Calculated properties

| crystal | space group | functional | result |
|---|---|---|---|
| Ti2Ni2SnSb | No. 122 | r²SCAN | phonon cutoff frequency 263 cm^-1; ⟨ωph⟩ 185 cm^-1; ΘD from the first moment of the phonon DOS 355 K; largest gap in the phonon spectrum 26 cm^-1; zero-point energy (ZPE) 34.4 meV atom⁻¹; specific heat at constant volume at 298 K 0.307 J/g·K |
| TaWSe4 | P-6m2 | r2SCAN+rVV10 | reflectance (λ = 450 nm) 43 %; reflectance (λ = 550 nm) 33 %; reflectance (λ = 633 nm) 32 %; reflectance (λ = 650 nm) 32 % |
| RbAuBi2 | No. 10 | r2SCAN+rVV10 | formation energy from the elements -0.3 eV atom⁻¹ |
| RuGa3 | No. 136 | HSE06 | calculated Eg^dir 1.23 eV; calculated band gap with SOC 0.80 eV |